DFT results

TiFeO3 [P-1] by r2SCAN+U -> largest site-resolved magnetic moment 3.42 μB, spontaneous magnetization 0.00 T, energy change from FM to the most stable non-FM ordering -3 meV per magnetic atom; vs measured: TiFeO3 (R-3): ordered moment 4 μB (for Fe, approximate, neutron diffraction)
LiFeAsO5H [P-1] by r2SCAN+rVV10 -> largest site-resolved magnetic moment 3.96 μB, spontaneous magnetization 0.00 T, energy change from FM to the most stable non-FM ordering -70 meV per magnetic atom